Simulation summary

[r2SCAN+U] CaV4O9 (P4/n): shear modulus = 46.7 GPa, Young's modulus = 113 GPa, Poisson ratio = 0.21, density = 3.73 g/cm³, hydrostatic bulk modulus = 50.7 GPa, universal anisotropy index = 2.0
[DFT (r2SCAN)] L10 CuAu (P4/mmm): shear modulus = 31 GPa, Young's modulus = 86 GPa; vs experiment: CuAu (fcc, Fm-3m): Young's modulus = 102.97 GPa (polycrystal)
[DFT (r2SCAN)] Li2Mn5Al3 (R-3m): shear modulus = 53 GPa, Young's modulus = 126 GPa
[DFT (r2SCAN)] Y2Zn5Si (Cmcm): shear modulus = 59.4 GPa, Young's modulus = 146 GPa, Poisson ratio = 0.23, density = 6.13 g/cm³, hydrostatic bulk modulus = 89.8 GPa, universal anisotropy index = 0.22
[DFT (r2SCAN)] Sc6As2P3Se (C2/m, monoclinic): shear modulus = 68.0 GPa, Young's modulus = 166 GPa, Poisson ratio = 0.22, density = 4.18 g/cm³, hydrostatic bulk modulus = 97.3 GPa, universal anisotropy index = 0.28
[DFT (r2SCAN)] YSc2S3 (yttrium scandium sulfide) (P-3m1, trigonal): shear modulus = 55.3 GPa, Young's modulus = 141 GPa, Poisson ratio = 0.27, density = 4.05 g/cm³, hydrostatic bulk modulus = 104 GPa, universal anisotropy index = 1.8
[DFT (r2SCAN)] K2Cu3Zn(PO4)3F (P21/m): shear modulus = 27.2 GPa, Young's modulus = 68.3 GPa, Poisson ratio = 0.26, density = 3.81 g/cm³, hydrostatic bulk modulus = 43.8 GPa, universal anisotropy index = 1.7
[r2SCAN+rVV10] Mg3As2 (I41/acd): shear modulus = 26 GPa, Young's modulus = 67 GPa